Calculated properties

At the PBEsol level, MgZnSi2O6 (space group C2/c) shows a conventional cell volume of 437.5 Å³ and a number of formula units Z of 4.
According to PBEsol, cubic Mg2Ge has a conventional cell volume of 257.8 Å³ and a number of formula units Z of 4.
According to r²SCAN+rVV10, Ca3Zn3Te2O12 (space group Ia-3d) has a volume of the unit cell (160 atoms) of 1966 Å³.
According to PBEsol, ScGe3 (space group Cmcm) has a unit cell volume of 287.2 Å³ and a number of atoms in the cell of 16.
At the r²SCAN+rVV10 level, AlI3 (space group P21/c) shows a cell volume V of 654.9 Å³, a number of formula units Z of 4 and a volume per atom of 40.93 Å³.
At the PBEsol level, ordered InP0.25Sb0.75 (space group R3m) shows a unit cell volume (hexagonal axes) of 773.4 Å³, a number of atoms in the cell of 24 and a volume per atom of 32.23 Å³.
At the PBE level, In2PAs (space group R3m) shows a volume of the conventional unit cell (hexagonal axes) of 336.0 Å³ and a number of formula units Z of 3.
At the CHGNet 0.3.0 (machine-learned potential) level, Sr3HfVO7 (space group I4mm) shows a unit-cell volume (Z = 2) of 338.9 Å³.
At the r²SCAN level, NaMgSF (space group Pnma) shows a volume of the conventional unit cell of 278.6 Å³ and a number of formula units Z of 4.
According to PET-OMat-S (machine-learned potential), Cd5NiO6 (space group C2/m) has a volume of the unit cell (Z = 2) of 310.7 Å³ and a volume per atom of 12.95 Å³.
At the SevenNet-0 (machine-learned potential) level, Al2Si2S3O3 (space group P1) shows a unit cell volume of 147.5 Å³ and a number of atoms in the cell of 10.
At the PBE level, Y2CoGa8 (space group P4/mmm) shows a unit cell volume of 200.9 Å³, a number of atoms in the cell of 11 and a volume per atom of 18.26 Å³.
According to r²SCAN, CaZn2Ge2 (space group I4/mmm) has a unit cell volume (Z = 2) of 191.8 Å³.
According to r²SCAN, MgPb3Se3Te (space group Pmm2) has a cell volume (Z = 1) of 230.5 Å³.
According to PBEsol, NiCo2Si3 (space group P4/mmm) has a unit cell volume of 63.38 Å³ and a number of formula units Z of 1.
According to rVV10, Ge3H10Cl2N2O4 (space group P-1) has a cell volume of 524.3 Å³ and a number of atoms in the cell of 42.
According to r²SCAN, Y7In3N2 (space group Cmmm) has a unit cell volume (24 atoms) of 557.0 Å³ and a volume per atom of 23.21 Å³.
At the PBEsol level, cubic perovskite CsPbCl3 shows a unit cell volume (Z = 1) of 177.0 Å³.
According to r²SCAN, HfCoGe (space group P-62m) has a unit-cell volume of 136.5 Å³ and a number of formula units Z of 3.
At the r²SCAN+rVV10 level, CsI4 (space group P21/c) shows a volume of the conventional unit cell (20 atoms) of 912.4 Å³ and a volume per atom of 45.62 Å³.
According to GFN1-xTB (tight binding), hexagonal-diamond Ge has a unit cell volume (4 atoms) of 97.40 Å³.
According to PET-OMAD-S (machine-learned potential), Ag3In2GaO6 (space group C2/m) has a unit-cell volume (Z = 2) of 328.8 Å³ and a volume per atom of 13.70 Å³.
At the PBEsol level, LuVHg (space group I4mm) (remark: not the ground state) shows a unit cell volume (6 atoms) of 122.3 Å³.
At the r²SCAN0 level, Cs24Pr7TiO24 (space group Cm) shows a unit-cell volume (Z = 2) of 3115 Å³.